monoclinic CdBr<sub>3</sub> (space group No. 5)
functional: DFT (PBEsol)
cell volume V (16 atoms): 568.4 Å³
volume per atom: 35.53 Å³

zinc-blende mercury telluride
functional: DFT (PBE)
cell volume V (Z = 4): 293.7 Å³
volume per atom: 36.71 Å³

hexagonal V<sub>3</sub>Ag<sub>4</sub> (space group No. 191)
functional: PET-MAD-S 1.6 (machine-learned potential)
cell volume V: 111.5 Å³
number of atoms in the cell: 7

tetragonal CaCuHfO<sub>4</sub> (space group No. 107)
functional: SevenNet-l3i5 (machine-learned potential)
cell volume V: 164.7 Å³
number of formula units Z: 2

monoclinic CaBiS<sub>2</sub>Cl (space group No. 12)
functional: r²SCAN+rVV10
cell volume V (20 atoms): 520.8 Å³

monoclinic Co<sub>2</sub>Pt<sub>2</sub>Ni<sub>7</sub> (space group No. 12)
functional: DFT (PBEsol)
cell volume V: 249.6 Å³
number of formula units Z: 2

monoclinic GeSiCSn (space group No. 8)
functional: DFT (PBE)
cell volume V: 300.3 Å³
number of atoms in the cell: 16
volume per atom: 18.77 Å³

orthorhombic MgCd<sub>3</sub>S<sub>4</sub> (space group No. 25)
functional: DFT-LDA
cell volume V: 191.2 Å³
number of formula units Z: 1

orthorhombic CsBiO<sub>2</sub> (space group No. 28)
functional: r²SCAN+rVV10
cell volume V (Z = 2): 198.5 Å³

orthorhombic Ba<sub>2</sub>LuNi<sub>3</sub>O<sub>7</sub> (space group No. 47)
functional: PBE+U
cell volume V: 174.1 Å³
number of atoms in the cell: 13

tetragonal Sn<sub>2</sub>CdZnSe<sub>4</sub> (space group No. 121)
functional: DFT-LDA
cell volume V: 484.8 Å³
number of formula units Z: 2

cubic neodymium hexaboride (space group No. 221)
functional: DFT (r2SCAN)
cell volume V (7 atoms): 70.42 Å³
volume per atom: 10.06 Å³